DFT results

Task: estimate the r2SCAN+rVV10 result for melt-quenched amorphous BCH (atomic ratio B:C:H = 10:45:45, 2.194 g/cc) (remark: a learned potential made the glass; the glass is under strong stress; this method failed its lab check; its conductivities tend to be low).
Answer: Allen–Feldman (AF) thermal conductivity at T = 300 K 1.35 W m-1 K-1 and thermal diffusivity coefficient at 300 K 0.630 mm²/s

Q: What does DFT-r2SCAN give for monoclinic AuPt5 (space group C2/m, monoclinic)?
A: The ⟨V_Bader⟩(Pt) is 15.6 Å3 and the ⟨V_Bader⟩(Au) is 15.6 Å3.

Task: estimate the DFT-r2SCAN result for Sr2NF (space group I41/amd).
Answer: m_e* (∥ ab) 0.39 m_e and electron m* (∥ c) 0.26 m_e

Task: estimate the r2SCAN+U result for triclinic Fe23O25 (space group P-1, triclinic).
Answer: C45 1.9 GPa, C46 0.5 GPa and C56 5.0 GPa

Task: estimate the DFT-HSE06 result for orthorhombic Hf2MgO5(110) (space group Cmcm, orthorhombic) (top layer 2 O, then O, from the bulk band edges).
Answer: surface electron affinity (EA) 1.30 eV

Q: What does DFT-r2SCAN give for monoclinic As3H2LiO9 (space group P2_1/c, monoclinic)?
A: The calculated minimum direct band gap is 3.94 eV.

Task: estimate the r2SCAN+rVV10 result for TiGa3(112) deposited on Cu(110), coincidence cell 2.
Answer: work of separation 2.97 J m-2, shortest nearest-neighbour distance across the interface 2.36 angstrom and Φ(film) − Φ(substrate) -0.402 eV

Task: estimate the DFT-r2SCAN result for Ruddlesden-Popper Sr2HfO4 (space group I4/mmm).
Answer: conduction-band Fröhlich electron–phonon coupling constant 3.32, electron polaron stabilization energy 187 meV, hole Fröhlich parameter α_h 5.64 and average energy of the polar longitudinal-optic modes 53 meV

Task: estimate the r2SCAN+rVV10 result for amorphous As13Ge10Te77 (remark: a learned potential made the glass; this method failed its lab check; its conductivities tend to be low).
Answer: κ_AF(100 K) 0.120 W m-1 K-1, κ_AF(150 K) 0.124 W m-1 K-1, κ_AF(200 K) 0.125 W m-1 K-1, κ_AF(250 K) 0.126 W m-1 K-1, κ_AF(400 K) 0.127 W m-1 K-1 and κ_AF(500 K) 0.127 W m-1 K-1

Q: What does DFT-r2SCAN give for rhombohedral F6NaPt (space group R-3, rhombohedral)?
A: The zz component of the Na electric-field-gradient tensor in its principal axis system is -0.21 ×10²¹ V/m², the sodium electric field gradient (EFG) asymmetry parameter is 0.00, the Na NQCC (absolute value) is 0.527 MHz, the position of the highest-frequency peak in the sodium NQR spectrum is 0.263 MHz, the zz component of the F electric-field-gradient tensor in its principal axis system is 21.9 ×10²¹ V/m² and the fluorine electric field gradient (EFG) asymmetry parameter is 0.28.

Task: estimate the r2SCAN+rVV10 result for C14H16NiO2P2Se4 (space group P-1).
Answer: energy above the convex hull 158 meV atom⁻¹, atomisation energy per atom 4.63 eV per atom and density 2.37 g/cm³

Task: estimate the DFT-r2SCAN result for monoclinic Al4CdO7 (space group C2/c, monoclinic).
Answer: shear modulus μ 49.8 GPa, modulus of elasticity 134 GPa, Poisson's coefficient ν 0.34, density 3.78 g/cm³, K 140 GPa and universal anisotropy index (5G_V/G_R + K_V/K_R − 6) 0.77

Task: estimate the HSE06 with spin–orbit coupling result for conduction-band electrons in orthorhombic In2O5Sn (space group Cmcm, orthorhombic).
Answer: Seebeck coefficient α for a doping density of 1e+18/cm³ at 600 K -403 μV K⁻¹, Seebeck coefficient α for a doping density of 1e+19/cm³ at 600 K -213 μV K⁻¹ and Seebeck coefficient α for a doping density of 1e+20/cm³ at 600 K -69 μV K⁻¹

Task: estimate the r2SCAN+U result for rhombohedral C2CaCoO6(10-14) (space group R-3, rhombohedral) (top layer O, then O and C).
Answer: position of filled surface states above the valence band edge 0.13 eV and directionally averaged tensile surface stress 1.3 N/m

Q: What does DFT-r2SCAN give for monoclinic Cd6Pb2SSe7 (space group Cm, monoclinic) (remark: doubtful: the gap is so narrow that the bands may be inverted)?
A: The electron effective mass m* is 0.22 m_e.

Task: estimate the DFT-r2SCAN result for hexagonal Ag2AlSr (space group P6_3/mmc, hexagonal).
Answer: ⟨V_Bader⟩(Sr) 21.6 Å3, ⟨V_Bader⟩(Ag) 29.0 Å3 and ⟨V_Bader⟩(Al) 18.9 Å3